Simulation summary

[PET-OMAD-S (machine-learned potential)] monoclinic Cu2Te3Zr [C2/m]: unit cell volume (24 atoms) = 580.0 Å³
[PBEsol] tetragonal CSiSn2 [P-4m2]: unit cell volume = 84.33 Å³, number of atoms in the cell = 4
[r²SCAN+D4] orthorhombic silver indium sulfide: unit cell volume = 389.5 Å³, number of atoms in the cell = 16
[r²SCAN+U] rhombohedral Co2NiO6Rh [R3]: unit cell volume (hexagonal axes) = 289.2 Å³, number of formula units Z = 3